Computed values

With r²SCAN, we obtain for a complex of interstitial K and an Al-on-Si substitution in α-quartz SiO2 (remark: the host may rearrange around Al_Si–K_i(-2); some electrons of Al_Si–K_i(-2) may be the host's own) a transition level (0/−2) above Ev of 6.34 eV.
With GW (G0W0 from HSE06), we obtain for rhombohedral TlGaF6 [R-3, no. 148] (+1.5% biaxial strain in the (0001) plane) a computed bandgap of 6.83 eV.
With r²SCAN, we obtain for PdVS2 [R3m] an unscreened plasma energy of the conduction electrons of 2.53 eV, a lowest plasmon energy ħω_pl of 6.03 eV, an interband transition threshold of 0.50 eV, a solar absorptance αs (opaque) of 54 %, a T_vis of a 10 nm film of 28 % and a width of the hyperbolic region of 0.00 eV.
With r2SCAN+rVV10, we obtain for Cs2NaYbCl6 [Fm-3m] a crystallographic density Dx of 3.79 g cm⁻³.
With HSE06, we obtain for a complex of substitutional Se and substitutional N in Si a donor level (+1/0) above Ev of 1.06 eV and a donor ionization energy (+1/0) of 0.08 eV.
With r²SCAN, we obtain for tetragonal Sc3Se [I-4, no. 82] a N(EF) of 0.86 per eV per atom.
With r²SCAN, we obtain for orthorhombic BaLa3In4 [Pmma, no. 51] a mean atomic volume of 32.3 Å³ per atom.
With r²SCAN, we obtain for tetragonal Ba2Ag4Sn3Ge [P-4m2, no. 115] an imaginary part of the interband dielectric function at 3 eV of 9.1 and an imaginary part of the interband dielectric function at 5 eV of 6.0.
Calculations on orthorhombic Cs2Cu2ThS4(110) [Pbam, no. 55] with r²SCAN yield a specific surface energy of 0.21 J m⁻².
Calculations on monoclinic MgCrO4(010) [C2/m, no. 12] (top layer 2 O (out of 6 O), then Mg, Cr, 4 O (out of 6 O) and Mg2Cr2O4) with r²SCAN yield a surface relaxation Δz of the outer O atoms (relative to the slab center, outward positive) of 0.07 angstrom.
With r²SCAN, we obtain for orthorhombic Ti4Ru3Cu [Pmmm, no. 47] an a of 3.069 angstrom, a unit-cell edge length b of 4.323 angstrom, a unit cell dimension c of 8.667 angstrom, a crystallographic density Dx of 8.062 g cm⁻³ and a mean distance to the closest neighbouring atom of 2.649 angstrom.
Calculations on rock-salt EuTe with AM05 yield a shear modulus (isotropic average) of 25.7 GPa, an effective isotropic Young modulus Y of 62.5 GPa, an isotropic Poisson ratio ν of 0.218, an elastic modulus C11 of 103 GPa, an elastic modulus C12 of 3.7 GPa and an elastic modulus C13 of 3.7 GPa. In experiments on it, the C11 is 93.6 GPa (77.6 K) and the C12 is 6.7 GPa (77.6 K).
With r2SCAN+rVV10, we obtain for hexagonal SrC18 [P-62m, no. 189] a Sr-4d N(EF) per eV per Sr atom of 0.56 and a C-2p N(EF) per eV per C atom of 0.086.
With r2SCAN+rVV10, we obtain for vanadium tetrasulfide (11-1) (C2/c) on a BaAgSb (11-20) (P63/mmc) substrate an interfacial work of separation of 0.670 J m⁻², a minimum interfacial distance of 2.42 angstrom and an interface dipole potential of 1.12 eV.
With r²SCAN, we obtain for monoclinic Li3NdHo2Se6 [C2/m, no. 12] an electron DOS effective mass of 1.2 mₑ, an effective DOS Nc (T = 300 K) of 3.1e+19 per cm³, a spacing of the two lowest CBs of 0.53 eV, an effective hole mass of 0.76 mₑ, a DOS effective mass m*_DOS (holes) of 2.0 mₑ and a hole effective density of states (Nv) at 300 K of 7.1e+19 per cm³.
With r2SCAN+rVV10, we obtain for orthorhombic FrCuS [Cmcm, no. 63] a mean atomic volume of 34.0 Å³ per atom.